DFT results

At the DFT-PBEsol level, Pb2O3 [P21/c] (+3% uniaxial strain along [100], other dimensions held) shows an energy relative to the unstrained cell of 5.674 meV/atom and a uniaxial stress, positive in tension of 3.778 GPa. At the MACE-MPA-0+D3(BJ) (machine-learned potential) level, Hf2Zr2S7Se [P3m1] (+1% uniaxial strain along [0001]) shows an energy relative to the unstrained cell of 0.296 meV/atom and a uniaxial stress, positive in tension of 0.406 GPa.